Simulation summary

We ran r²SCAN on ZrCu₈In₃ in R3m and found that its main component Vzz of the EFG tensor at Zr is -3.16 ×10²¹ V/m², its electric field gradient asymmetry η at the zirconium nucleus is 0.00, its unsigned quadrupole coupling constant (QCC) of Zr is 13.4 MHz and its position of the highest-frequency peak in the zirconium NQR spectrum is 4.03 MHz.